Simulation summary

Crystal, Space group, Functional, Result
Sr₂BrI₃, P3m1, PBE+D3(BJ), conventional cell volume 254.4 Å³; number of formula units Z 1; volume per atom 42.41 Å³
Ag₃Ni₃Al, R3m, SevenNet-l3i5 (machine-learned potential), volume of the conventional unit cell (hexagonal axes) 306.6 Å³; number of formula units Z 3; volume per atom 14.60 Å³
C₁₅H₉BrCrO₃, P1̄, r²SCAN+rVV10, unit cell volume (58 atoms) 648.4 Å³
Al₅As₃Se₃, Pmm2, PBEsol, conventional cell volume (Z = 1) 262.9 Å³
ScPd6Pt, P4/mmm, r2SCAN, volume of the unit cell 122.8 Å³; number of formula units Z 1; volume per atom 15.35 Å³
Ca₃Y₆Cu₅Si₅, Amm2, r2SCAN, volume of the unit cell 837.5 Å³; number of formula units Z 2
Mg2ZnS3, Cmc21, r2SCAN, cell volume 519.4 Å³; number of atoms in the cell 24
plumbic bromide, P2₁/c, r²SCAN+rVV10, unit cell volume (Z = 4) 710.6 Å³